Calculated properties

HfZrNi2Sn2 (R3m) by GGA-PBE → volume of the unit cell (hexagonal axes) 345.9 Å³, number of formula units Z 3
TaNb₂RuN₄ (Pmm2) by r²SCAN → conventional cell volume 85.13 Å³, number of formula units Z 1
CaCu₂As₂ (P-3m1) by MACE-MPA-0 (machine-learned potential) → volume of the unit cell 98.02 Å³, number of atoms in the cell 5
As₂OS₂ (P1) by r2SCAN+D3(BJ) → volume of the unit cell (10 atoms) 206.8 Å³
Sr₂NCl (R-3m) by r²SCAN → cell volume (hexagonal axes) 276.4 Å³, number of formula units Z 3
MgCd₂STe₂ (Cm) by GGA-PBEsol → unit cell volume (Z = 2) 363.6 Å³, volume per atom 30.30 Å³
Mo₂NiP (C2/m) by GGA-PBE → cell volume V (Z = 8) 422.4 Å³
NiPdSi₂ (P4mm) by HSE → unit cell volume (4 atoms) 50.90 Å³
Hg4SnSe3Te2 (R3m) by PET-OMAD-S (machine-learned potential) → cell volume V (hexagonal axes, Z = 3) 750.4 Å³
KFe₃Mo₂O₁₁ (P321) by r2SCAN+U → cell volume (17 atoms) 253.8 Å³
BaRu2P2 (I4/mmm) by MACE-MPA-0 (machine-learned potential) → unit-cell volume (Z = 2) 203.3 Å³, volume per atom 20.33 Å³
HfSn₃S₈ (R-3m) by WC → cell volume (hexagonal axes, 36 atoms) 839.8 Å³, volume per atom 23.33 Å³